First-principles data

formula	symmetry	method	result
tetragonal Ba4In2O	I41/amd	r²SCAN	unit cell volume (Z = 4) 935.8 Å³
orthorhombic Sn2Si3	Imm2	GFN1-xTB (tight binding)	unit cell volume 520.2 Å³; number of atoms in the cell 20
tetragonal WAl3	I4/mmm	EAM (force field)	unit cell volume 134.5 Å³; number of atoms in the cell 8; volume per atom 16.81 Å³
hexagonal ZrAgSn	P-62m	PBEsol	unit cell volume 181.1 Å³; number of formula units Z 3